Calculated properties

Calculations on LaY3Ni2 (space group C2/m) with r2SCAN yield a mean Bader charge (La) of 0.75 e, a mean Bader charge (Y) of 0.80 e and a mean Bader charge (Ni) of -1.58 e.